DFT results

crystal, space group, method, volume per atom [Å³ per atom]
Hf2CoZnGe2, P3m1, r2SCAN+rVV10, 15.8